Calculated properties

1. Au3Ca2Sn [Fmmm, No. 69]: r²SCAN enthalpy of formation -0.72 eV atom⁻¹